With HSE06, we obtain for K2RuSnH6 in Fm-3m a theoretical direct gap Eg^dir of 1.27 eV, a theoretical band gap including spin-orbit coupling of 1.16 eV, a density of 3.94 g/cm^3 and a decomposition energy (negative if stable) of 225 meV atom⁻¹.

Calculations on In3AsTe3 in R3m with r2SCAN+rVV10 yield a ΔEf of -0.40 eV per atom.

Calculations on NaLaCdAs2 in Cmc2_1 with r2SCAN+rVV10 yield a cell volume per atom of 24.4 Å3/atom.

Calculations on LiCdBi in F-43m with r2SCAN+rVV10 yield a density of 6.89 g/cm^3, a decomposition energy (negative if stable) of -38 meV atom⁻¹, a cohesive energy of 2.15 eV per atom and a density of states at the Fermi level of 0.00 per eV per atom.

Calculations on famatinite-type InGa3P4 in I-42m with PBEsol yield a cell volume per atom of 21.3 Å3/atom.

With rigid-ion Morse (force field), we obtain for MgZnO2 in P3m1 (biaxially strained by -1% in the (0001) plane) a cell volume per atom of 11.8 Å3/atom.

Calculations on hexagonal LiO (+1.6% uniaxial deformation along [11-20], cell otherwise fixed) with PBE yield a frequency of the lowest Γ-point optical mode (negative values denote imaginary frequencies) of 124.8 cm-1, an average high-frequency dielectric constant of 3.151 and a zero-frequency electronic refractive index (directional average) of 1.775.

Calculations on CuCdF4 in I4/mcm with r²SCAN yield a density of 5.73 g/cm^3, a decomposition energy (negative if stable) of -11 meV atom⁻¹ and a cohesive energy of 3.59 eV per atom.

With PET-OMat-S+D3(BJ) (machine-learned potential), we obtain for a freestanding sheet of Mo2SSe3 in P2/m (2 layers thick) an energy of cleavage of 0.56 J m-2.

With r2SCAN+D3(BJ)-ATM, we obtain for MgIn2HfO6 in P-3m1 (uniaxially strained by +0.75% along [11-20]) an average electron effective mass of 0.33 m0.

Calculations on delta-AuSn in P6_3/mmc with PBE yield an electronic DOS in a window of about ±0.2 eV centered on the Fermi energy of 0.317 states/eV per atom and a Fermi velocity averaged over the Fermi surface of 11.42 10⁵ m/s.

With PBEsol, we obtain for wurtzite AlN in P6_3mc (external pressure of 8 GPa) a frequency of the lowest Γ-point optical mode (negative values denote imaginary frequencies) of 235.4 cm-1.

With HSE06, we obtain for SbF4 in Cm a theoretical bandgap of 3.54 eV.

With the static χ⁽²⁾, static, by perturbation theory, we obtain for RbNH2SO3 in Pbca a max. static d_eff (all polarizations parallel) of 0.00 pm/V and a powder-averaged static SHG coefficient of 0.00 pm/V.

Calculations on BiB3O6 in C2 with HSE06 yield a cell volume per atom of 15.8 Å3/atom.

With r²SCAN, we obtain for BaCd2Tl2 in I4/mmm a ΔEf of -0.34 eV per atom.